Computed values

| Crystal | Space group | Functional | Energy relative to the Cmmm order [meV/atom] |
|---|---|---|---|
| Li2MgI4 | P2/m | HSE06 hybrid DFT | 56.13 |